Simulation summary

Crystal  Space group  Functional  Result
Al$_4$BNP$_4$  #160  mBEEF  conventional cell volume (hexagonal axes) 492.1 Å³; number of atoms in the cell 30; volume per atom 16.40 Å³
InAl$_2$N$_3$  #156  PBEsol  cell volume V 72.39 Å³; number of atoms in the cell 6; volume per atom 12.07 Å³
Li$_6$Mg$_5$Ni$_{14}$Cu$_4$Bi$_{16}$  #166  r²SCAN+rVV10  conventional cell volume (hexagonal axes, Z = 3) 2604 Å³; volume per atom 19.29 Å³
AuI  #138  MACE-MPA-0+D3(BJ) (machine-learned potential)  unit-cell volume (Z = 4) 252.9 Å³; volume per atom 31.62 Å³
Li2BeGe  F-43m  r2SCAN  unit cell volume (16 atoms) 194.6 Å³
Hg$_2$Zn$_3$S$_3$Te$_2$  #160  PBEsol  unit cell volume (hexagonal axes) 746.9 Å³; number of formula units Z 3
SrZnTeO$_5$  #15  PBEsol  conventional cell volume 434.9 Å³; number of atoms in the cell 32
W$_2$CoAg  #25  EAM (force field)  volume of the conventional unit cell 63.90 Å³; number of formula units Z 1; volume per atom 15.97 Å³
KBr$_3$  #152  r²SCAN+rVV10  conventional cell volume (12 atoms) 440.2 Å³
TiGe  #194  LDA  unit cell volume 81.02 Å³; number of formula units Z 2; volume per atom 20.26 Å³
MgCd$_2$Al  #63  PBEsol  cell volume (Z = 4) 320.3 Å³
Nb$_4$Cu$_3$Rh  #47  r²SCAN+rVV10  volume of the conventional unit cell (8 atoms) 118.6 Å³
GeSb$_2$Se$_2$Te$_2$  #160  rev-vdW-DF2  unit-cell volume (hexagonal axes, Z = 3) 598.0 Å³; volume per atom 28.48 Å³
Na$_2$MgH$_4$  #139  r²SCAN0  cell volume V (14 atoms) 169.9 Å³
Hf$_2$TiWNi$_2$Si$_6$  #8  PBEsol  unit cell volume 349.1 Å³; number of formula units Z 2
ordered NaBr$_{0.5}$Cl$_{0.5}$  #123  PET-OMat-S (machine-learned potential)  cell volume V (4 atoms) 101.5 Å³; volume per atom 25.38 Å³
CaAuZn$_3$  #107  r2SCAN  cell volume 192.3 Å³; number of formula units Z 2
Ag$_3$Al$_2$GaSe$_6$  #5  r²SCAN0  unit cell volume (Z = 2) 587.7 Å³
Sr$_2$PdCu$_2$  #12  r2SCAN  volume of the conventional unit cell (20 atoms) 495.6 Å³
Ti$_3$NbPd$_{12}$  #123  r2SCAN  volume of the conventional unit cell (16 atoms) 238.7 Å³
V$_6$CrMo$_3$Al$_2$  #107  r2SCAN  unit cell volume (Z = 2) 335.9 Å³; volume per atom 13.99 Å³
MgCd$_2$ZnO$_4$  #74  r2SCAN  unit cell volume 360.3 Å³; number of atoms in the cell 32
BaSnI$_4$  #13  r²SCAN+rVV10  conventional cell volume (Z = 2) 524.3 Å³
HfZrC  Pmn21  r2SCAN  conventional cell volume 100.7 Å³; number of atoms in the cell 6; volume per atom 16.78 Å³